Calculated properties

B3 titanium nitride (TiN) / r²SCAN / average linear thermal expansion coefficient at 300 K: 3.624 10⁻⁶/K / Grüneisen constant γ at 300 K: 0.907 / heat capacity at 300 K under constant pressure: 37.46 J/(mol K) / entropy at 298.15 K: 32.76 J/(mol K); vs experiment: TiN (B1-NaCl, Fm-3m): linear thermal expansion coefficient 9.4 10⁻⁶/K; TiN (Fm-3m): heat capacity 8.9 cal/(mol K) (298 K), standard entropy 7.24 cal/(mol K) (S(298.15 K) - S(0 K))
Nd3Ru4Ge13 [Pm-3n] / r²SCAN / distance to the convex hull: 80 meV atom⁻¹ / DOS(EF): 0.39 per eV per atom / bare electronic specific heat coefficient γ: 18.6 mJ/(mol K²) / density: 7.87 g/cm3
tetragonal BiCa2 [I4/mmm] / r²SCAN+rVV10 / heat capacity at constant volume (50 K): 33.9 J/(mol K) / heat capacity at constant volume (100 K): 57.6 J/(mol K) / heat capacity at constant volume (200 K): 69.6 J/(mol K) / heat capacity at constant volume (298 K): 72.3 J/(mol K) / heat capacity at constant volume (600 K): 74.1 J/(mol K) / heat capacity at constant volume (1000 K): 74.7 J/(mol K)
(100)-oriented tetragonal CuNiCo2 surface [I-4m2], 5.3 Å thick / PBEsol+DMFT / Sommerfeld constant: 128.12 mJ/(mol K²)
trigonal CdSb2 [P-3m1] / r²SCAN+rVV10 / distance to the convex hull: 108 meV atom⁻¹ / cohesive energy per atom: 2.25 eV per atom / DOS(EF): 0.41 per eV per atom / bare electronic specific heat coefficient γ: 2.91 mJ/(mol K²) / density: 7.13 g/cm3 / heat of formation with spin-orbit effects included: 0.055 eV per atom
tetragonal La3Si6N11 [P4bm], temperature: 300 / self-consistent phonons (a learned potential corrected by r²SCAN, on DFT's structure as the potential relaxed it when warm) / vibrational free energy at 300 K from SCPH with an r2SCAN-corrected potential: 74.9 meV atom⁻¹ / vibrational entropy at 300 K from SCPH with an r2SCAN-corrected machine-learning potential: 282 J/(mol K) / temperature above which the structure is dynamically stable by SCPH with a machine-learning potential corrected to r2SCAN: 0.0 K / lattice anharmonicity σ at 300 K (SCPH with an r²SCAN-corrected force field, zero-point effects omitted): 0.14
tetragonal InFeHf2 [P4/mmm] / PBEsol+DMFT / Sommerfeld constant: 11.104 mJ/(mol K²)
Mg2Mn2Ta2O9 [P-3c1] / r²SCAN+U / heat capacity at constant volume (50 K): 36 J/(mol K) / heat capacity at constant volume (100 K): 110 J/(mol K) / heat capacity at constant volume (200 K): 226 J/(mol K) / heat capacity at constant volume (298 K): 286 J/(mol K) / heat capacity at constant volume (600 K): 346 J/(mol K) / heat capacity at constant volume (1000 K): 364 J/(mol K)
cubic LaBa2AsO6 [Fm-3m] / r²SCAN / lattice vibrational entropy at 50 K: 24 J/(mol K) / lattice vibrational entropy at 100 K: 78 J/(mol K) / lattice vibrational entropy at 200 K: 173 J/(mol K) / lattice vibrational entropy at 298 K: 248 J/(mol K) / lattice vibrational entropy at 600 K: 403 J/(mol K) / lattice vibrational entropy at 1000 K: 526 J/(mol K)
kusachiite (copper bismuth oxide) (Bi2CuO4) / r²SCAN / heat capacity at constant volume (50 K): 36.4 J/(mol K) / heat capacity at constant volume (100 K): 72.8 J/(mol K) / heat capacity at constant volume (200 K): 121.1 J/(mol K) / heat capacity at constant volume (298 K): 144.9 J/(mol K) / heat capacity at constant volume (600 K): 165.9 J/(mol K) / heat capacity at constant volume (1000 K): 171.5 J/(mol K)
Ga2VMoO6 [C2/c] / r²SCAN+U / heat capacity at constant volume (50 K): 22 J/(mol K) / heat capacity at constant volume (100 K): 70 J/(mol K) / heat capacity at constant volume (200 K): 144 J/(mol K) / heat capacity at constant volume (298 K): 185 J/(mol K) / heat capacity at constant volume (600 K): 229 J/(mol K) / heat capacity at constant volume (1000 K): 242 J/(mol K)
trigonal AlGa2Ni2 [P-3m1] / PBEsol+DMFT / Sommerfeld constant: 3.615 mJ/(mol K²)
tetragonal Rh9WNb2 [P4/mmm] / r²SCAN / distance to the convex hull: 13 meV atom⁻¹ / cohesive energy per atom: 6.28 eV per atom / DOS(EF): 0.51 per eV per atom / bare electronic specific heat coefficient γ: 14.5 mJ/(mol K²) / density: 12.51 g/cm3 / heat of formation with spin-orbit effects included: -0.464 eV per atom
cubic NiPtSi [F-43m] / GGA-PBEsol / lowest optical phonon frequency at Γ (imaginary shown as negative): 209.7 1/cm / average linear thermal expansion coefficient at 300 K: 7.994 10⁻⁶/K / Grüneisen constant γ at 300 K: 1.848 / heat capacity at 300 K under constant pressure: 68.64 J/(mol K) / entropy at 298.15 K: 86.16 J/(mol K)
HfRuIrGa [F-43m] / r²SCAN / distance to the convex hull: 0.0 meV atom⁻¹ / cohesive energy per atom: 6.51 eV per atom / DOS(EF): 0.05 per eV per atom / bare electronic specific heat coefficient γ: 0.44 mJ/(mol K²) / density: 14.71 g/cm3 / heat of formation with spin-orbit effects included: -0.848 eV per atom
TiRu2Si [Fm-3m] / GGA-PBEsol / lowest optical phonon frequency at Γ (imaginary shown as negative): 261.2 1/cm / average linear thermal expansion coefficient at 300 K: 6.492 10⁻⁶/K / Grüneisen constant γ at 300 K: 1.859 / heat capacity at 300 K under constant pressure: 89.52 J/(mol K) / entropy at 298.15 K: 94.04 J/(mol K)